Simulation summary

According to r2SCAN+U, NiPtO4 (Cmmm, no. 65) has a heat capacity at 50 K and constant volume of 12.0 J/(mol K), a heat capacity at 100 K and constant volume of 40.2 J/(mol K), a heat capacity at 200 K and constant volume of 83.4 J/(mol K), a heat capacity at 298 K and constant volume of 108.6 J/(mol K), a heat capacity at 600 K and constant volume of 136.8 J/(mol K) and a heat capacity at 1000 K and constant volume of 144.6 J/(mol K).
According to self-consistent phonons (a learned potential corrected by r2SCAN+rVV10, on DFT's structure as the potential relaxed it when warm), Tl2ReTcS4 (P1) (temperature: 300) has a vibrational free energy F_vib at T = 300 K (SCPH, r²SCAN-corrected ML potential) of -24.2 meV/atom, a S_vib (300 K, SCPH, r2SCAN-corrected MLIP) of 283.2 J/(mol K) and a degree of anharmonicity σ at 300 K from SCPH with a machine-learned potential corrected to r2SCAN, neglecting zero-point vibrations of 0.20.
According to DFT (r2SCAN), LaNi2SnP (P4/nmm, no. 129) has an E_hull of 83 meV/atom, an atomisation energy per atom of 4.75 eV atom⁻¹, a total density of states (TDOS) at E_F of 0.58 per eV per atom, a Sommerfeld parameter γ from the bare DOS at E_F of 6.85 mJ/(mol K²), a ρ of 7.45 g/cm^3 and a ΔH_f (incl. SOC) of -0.777 eV atom⁻¹.
According to r2SCAN, harmonic, at constant volume, Nb2CuSi2 (P4/mbm, no. 127) (element: Cu) has a r2SCAN harmonic phonon heat capacity at 298 K of 110.5 J/(mol K).